Formula	Symmetry	Case	Theory	Specific surface energy [J/m2]
SrMg2PtGa(100) slab	I4mm	d_slab = 4.4 Å	PBEsol	0.86
Sn4(C2O4)(PO4)2(010) slab	P2_1/c	-	r²SCAN	0.31